Simulation summary

Q: What does DFT-r2SCAN give for tetragonal BeLi2Si3 (I-42d)?
A: The unit cell volume (Z = 4) is 356.6 Å³ and the volume per atom is 14.86 Å³.

Task: estimate the DFT-PBEsol result for orthorhombic Ca2BaSb2 (Cmc2_1).
Answer: volume of the conventional unit cell (Z = 4) 701.6 Å³

Task: estimate the DFT-r2SCAN result for honeycomb layered Co2Na3SbO6.
Answer: conventional cell volume (24 atoms) 264.5 Å³

Q: What does MACE-MPA-0 (machine-learned potential) give for hexagonal Sn2Cu3V3 (P-6m2)?
A: The cell volume V is 121.4 Å³ and the number of atoms in the cell is 8.

Task: estimate the DFT-PBE result for trigonal Ge3Si (P3m1).
Answer: unit-cell volume 91.81 Å³ and number of formula units Z 1

Q: What does DFT-r2SCAN give for monoclinic Na2GeIrO6 (P2_1/c)?
A: The unit cell volume is 204.6 Å³ and the number of atoms in the cell is 20.

Q: What does DFT-PBE give for B2 HfCo (Pm-3m)?
A: The cell volume V (2 atoms) is 31.60 Å³.

Q: What does SevenNet-l3i5 (machine-learned potential) give for monoclinic Ge2SeSO6 (Pm) (remark: doubtful: it relaxed to a cell whose proportions differ from the given one's by over 8%)?
A: The unit-cell volume (Z = 1) is 196.3 Å³ and the volume per atom is 19.63 Å³.

Task: estimate the r2SCAN+rVV10 result for Zr2STe3 (Pm).
Answer: cell volume V 177.1 Å³ and number of atoms in the cell 6

Q: What does DFT-PBEsol give for SrRuTeO6 (P312)?
A: The cell volume V is 127.1 Å³, the number of atoms in the cell is 9 and the volume per atom is 14.12 Å³.

Q: What does DFT-PBEsol give for Zr2Nb3TaGe4 (Pm)?
A: The cell volume is 170.9 Å³ and the number of formula units Z is 1.

Q: What does DFT-r2SCAN give for monoclinic Ir2Rh2Os (C2/m)?
A: The unit cell volume (Z = 2) is 139.5 Å³.

Task: estimate the CHGNet 0.3.0 (machine-learned potential) result for TaSi2 (Fddd).
Answer: volume of the unit cell (24 atoms) 352.2 Å³ and volume per atom 14.67 Å³

Task: estimate the PET-OMat-S (machine-learned potential) result for tetragonal FeLaGe (I4_1md) (remark: not the ground state).
Answer: volume of the conventional unit cell 264.4 Å³ and number of formula units Z 4

Task: estimate the r2SCAN+U result for monoclinic CoLiSiO4 (C2).
Answer: unit-cell volume 167.2 Å³, number of atoms in the cell 14 and volume per atom 11.94 Å³

Task: estimate the DFT-r2SCAN result for orthorhombic Zn4La (Cmcm).
Answer: conventional cell volume (20 atoms) 382.2 Å³